First-principles data

DFT (r2SCAN) gives Cm2H4Te (space group No. 166) a sizes of spin moments (with spin-orbit coupling, Cm) of 6.13 μB. DFT (r2SCAN) predicts that Nb2NiS5 (space group No. 12) has a nearest neighbours (Ni–S) of 2.19 Å and a nearest neighbours (Nb–S) of 2.45 Å. DFT-PBEsol gives Nb2Pt (space group No. 140) (+1.6% equibiaxial strain in (001)) a lowest optical phonon at the zone centre (negative if imaginary) of 84.34 cm⁻¹. DFT (r2SCAN) gives Ta6VMn5 (space group Cmmm) a field gradient Vzz (V) of -0.35 ×10²¹ V/m², a field gradient's asymmetry (V) of 0.96, a quadrupole coupling size (V) of 0.440 MHz and a highest NQR line (V) of 0.085 MHz. r2SCAN+rVV10 gives cubic BP(100) on rock-salt LiF(100) a work of separation of 0.162 J/m², a shortest distance across of 2.86 Å and an interface dipole of 0.532 eV. DFT (r2SCAN) predicts that EuAgW2O8 (space group No. 12) has an energy above hull of 0.0 meV/atom, a cohesive energy of 5.96 eV/atom, a density of 8.00 g/cm³ and a formation energy with spin-orbit coupling of -2.316 eV/atom. hybrid DFT (HSE06) predicts that C13H10FNO4S (space group Pc) has a theoretical band gap of 3.72 eV. PET-OMat-S (machine-learned potential) gives Cu4SnSb (space group No. 123) (remark: doubtful: the cell is unstable against strain in DFT) a bulk modulus of 91 GPa. DFT (r2SCAN) predicts that ZrSiAs (space group No. 129) has a colour CIELAB (L*) of 73, a colour CIELAB (a*) of -5, a colour CIELAB (b*) of -5 and a colour CIELAB (C*) of 7. GW (G0W0@HSE06) gives BiCuOTe (space group P4/nmm) a quasiparticle weight at valence top of 0.77 and a quasiparticle weight at conduction bottom of 0.79. r2SCAN+U gives Bi2CoO5 (space group No. 15) an electron effective mass of 0.74 m_e. optB88-vdW gives MoPt3Pd3 (space group P63/m) (remark: doubtful: it includes the strain energy of another functional's geometry) a formation energy of -0.18 eV/atom. hybrid DFT (HSE06) gives Cu5Zn4In (space group P4/mmm) a theoretical band gap of 0.00 eV. r2SCAN with HSE06 band edges gives Al_Zn in La2ZnPdO6 (space group No. 14) (remark: further charges may be stable) a unpaired electrons (charge +1) of 0.00 and a unpaired electrons (charge 0) of 1. DFT (r2SCAN) predicts that TiPt6Zn5 (space group No. 12) has a states at the Fermi level per eV per atom of its element (Ti 3d) of 0.74, a states at the Fermi level per eV per atom of its element (Pt 5d) of 0.13 and a states at the Fermi level per eV per atom of its element (Zn 3d) of 0.008. r2SCAN+rVV10 predicts that amorphous Al74Si26 oxynitride with 11% N (remark: a learned potential made the glass) has a harmonic heat capacity (500 K) of 1.00 J/(g K) and a harmonic heat capacity (600 K) of 1.06 J/(g K).